[r2SCAN] tetragonal Nb5SnGe2 in I4/mcm, #140: cell volume V = 565.4 Å³, number of formula units Z = 4
[r2SCAN] triclinic AlPSSe3 in P1, #1: volume of the conventional unit cell (Z = 1) = 155.0 Å³
[SevenNet-l3i5 (machine-learned potential)] rhombohedral CaCu2Al in R-3m, #166: unit cell volume (hexagonal axes, Z = 3) = 235.4 Å³
[rev-vdW-DF2] tetragonal GeSn2Zn3O6 in P4mm, #99: unit-cell volume (Z = 1) = 182.6 Å³